First-principles data

At the r²SCAN level, the (141) facet of Ta$_{3}$B$_{4}$ (space group Immm, no. 71) shows a surface energy γ of 3.1 J/m².